Task: estimate the r2SCAN result for Y3Au2Zn in P4/mmm.
Answer: shear modulus 36.0 GPa, Young's modulus 94.4 GPa, Poisson ratio 0.31, density 8.78 g/cm³, hydrostatic bulk modulus 82.7 GPa and universal anisotropy index 0.09